First-principles data

Within r²SCAN, Rh4LaSr (No. 216) is found to have a volume of the unit cell (24 atoms) of 451.7 Å³ and a volume per atom of 18.82 Å³.
Within r²SCAN, Hf2AlKO6 (No. 38) is found to have a unit cell volume of 349.3 Å³, a number of atoms in the cell of 20 and a volume per atom of 17.46 Å³.